[HSE06 (on a learned potential's structures, which DFT didn't relax again where its forces were small, with any size correction from that potential's own relaxations, and in HSE06's lattice)] NaMg2AlO4 [Pmn21], ion: Cu, by: interstitial, directions: 1 (remark: here with no correction for the supercell's size): HSE06 migration barrier of interstitial Cu along the lowest-energy path = 0.68 eV